Simulation summary

DFT-HSE06 gives trigonal NaLiMoCl6 in #163 a theoretical least direct gap of 1.53 eV.

r²SCAN+U predicts that triclinic Ba2Co(AsO4)2 in #2 has a theoretical least direct gap of 3.70 eV.

DFT-HSE06 predicts that SrCmVO4 in Aem2 has a theoretical least direct gap of 2.55 eV and a theoretical band gap with spin-orbit coupling of 2.47 eV.

DFT-HSE06 gives monoclinic SnSb2O6(OH)2 in #12 a theoretical least direct gap of 2.46 eV.

r²SCAN+U predicts that monoclinic Rb5PuO6 in #12 has a theoretical least direct gap of 2.47 eV and a theoretical band gap with spin-orbit coupling of 1.95 eV.

r²SCAN+rVV10 gives tetragonal Cs2SrPa2S7 in #139 a theoretical least direct gap of 1.68 eV and a theoretical band gap with spin-orbit coupling of 1.41 eV.

DFT-HSE06 predicts that triclinic C20H22N2O10 in #2 has a theoretical least direct gap of 3.23 eV and a theoretical band gap with spin-orbit coupling of 3.15 eV.

DFT-HSE06 gives PbSc2Se4 in Pnma a theoretical least direct gap of 2.20 eV, a theoretical band gap with spin-orbit coupling of 1.75 eV and a theoretical least direct gap with spin-orbit coupling of 2.05 eV.